First-principles data

compound	space group	theory	result
tetragonal HfSrO₃	-	DFT (r2SCAN)	unit cell volume (20 atoms) 273.6 Å³
Al₁₂Ni₂Rh₆Ru₃Ir	Fmm2	DFT (r2SCAN)	volume of the conventional unit cell (96 atoms) 1249 Å³; volume per atom 13.01 Å³
Cd₃Ag₆Sb₄Se₉S₃	R3	DFT (r2SCAN)	unit-cell volume (hexagonal axes) 2068 Å³; number of atoms in the cell 75; volume per atom 27.58 Å³
TbScO3	Pnma	revPBE	unit cell volume (Z = 4) 256.6 Å³; volume per atom 12.83 Å³
VLi₂NaSe₄	I-42m	r2SCAN+rVV10	unit-cell volume 394.4 Å³; number of formula units Z 2
SnFe₂Ge	P-3m1	DFT (r2SCAN)	cell volume 1375 Å³; number of formula units Z 18; volume per atom 19.10 Å³
Na₃InO₂	Pmmm	DFT (LDA)	unit-cell volume (Z = 1) 96.98 Å³
Ge₄S₇O	P1	MACE-MPA-0 (machine-learned potential)	unit-cell volume 290.0 Å³; number of atoms in the cell 12
CaSc2Te3	P-3m1	r2SCAN+rVV10	cell volume V 162.7 Å³; number of atoms in the cell 6; volume per atom 27.12 Å³
Pd2Au	Immm	PET-OMat-S (machine-learned potential)	unit cell volume (6 atoms) 96.90 Å³; volume per atom 16.15 Å³
MgZrIrAl	F-43m	vdW-DF	volume of the conventional unit cell 276.9 Å³; number of formula units Z 4; volume per atom 17.31 Å³
AlGa₃BN₅	R3m	PET-MAD-S 1.6 (machine-learned potential)	cell volume (hexagonal axes) 303.6 Å³; number of atoms in the cell 30
cinnabar-type HgSe	P3221	vdW-DF3-opt1	unit cell volume (Z = 3) 155.2 Å³; volume per atom 25.87 Å³
InCuSr₂O₃S	P4/nmm	DFT (r2SCAN)	volume of the conventional unit cell (Z = 2) 259.7 Å³
SrLi₄As₂	R-3m	hybrid DFT (HSE06)	unit-cell volume (hexagonal axes, Z = 3) 400.3 Å³; volume per atom 19.06 Å³
In₃MnLa₃Ge₂	P-62m	DFT (r2SCAN)	cell volume 226.6 Å³; number of atoms in the cell 9; volume per atom 25.18 Å³
Ta2WN3	Amm2	SevenNet-0 (machine-learned potential)	unit cell volume 129.7 Å³; number of atoms in the cell 12
GaNb₂Ta	P4/mmm	DFT (r2SCAN)	volume of the conventional unit cell (Z = 1) 68.68 Å³
Ni₆Co₆W₂NbTa	Imm2	PET-OMat-S (machine-learned potential)	volume of the unit cell (32 atoms) 380.8 Å³; volume per atom 11.90 Å³
SnSr₄S₅	R-3m	OFR2	cell volume V (hexagonal axes, Z = 3) 789.9 Å³
MgHg₅Se₂Te₄	P3m1	DFT (PBEsol)	volume of the unit cell (12 atoms) 388.5 Å³
Ba2Lu2O5	C2/m	DFT (r2SCAN)	unit cell volume 322.3 Å³; number of atoms in the cell 18
CoIr₂Ge	I4/mmm	DFT (r2SCAN)	cell volume (Z = 2) 107.3 Å³
Al₃BP₄	P-43m	r2SCAN+D4	volume of the conventional unit cell 143.8 Å³; number of formula units Z 1
Sc2O3	R-3	MACE-MPA-0 (machine-learned potential)	cell volume (hexagonal axes) 379.4 Å³; number of formula units Z 6
In3AlSb4	R3m	PET-OMat-S (machine-learned potential)	volume of the conventional unit cell (hexagonal axes) 1675 Å³; number of formula units Z 6
CuCd	P4/mmm	SevenNet-l3i5 (machine-learned potential)	unit cell volume (2 atoms) 32.90 Å³
RuAs₄	C222₁	HSE12s+SOC	cell volume V (Z = 4) 370.8 Å³
fcc NbH₂	-	DFT (r2SCAN)	unit cell volume (Z = 4) 93.96 Å³; volume per atom 7.830 Å³
L21 InPd₂Ti	-	LAK	unit cell volume (Z = 4) 278.6 Å³; volume per atom 17.41 Å³
Sc6N3S2O	C2/m	DFT (PBEsol)	volume of the unit cell (24 atoms) 311.7 Å³; volume per atom 12.99 Å³
BiLiO₂	P4mm	revPBE+D3(BJ)	conventional cell volume 54.00 Å³; number of atoms in the cell 4